Simulation summary

crystal  symmetry  case  functional  electron work function [eV]
Fe3NiAl4  Pmma  (001) surface  r2SCAN meta-GGA  4.61
MnIr4  I4/m  (121) surface, ending in MnIr4 over MnIr4  r2SCAN meta-GGA  5.20
LaPd5  P6/mmm  (21-31) surface  r2SCAN meta-GGA  4.27
Fe3Sn4  C2/m  (311) surface  RPBE  4.10